DFT results

- LiCdVF<sub>6</sub> [P-31c]: r2SCAN+U conventional cell volume (Z = 2) 217.6 Å³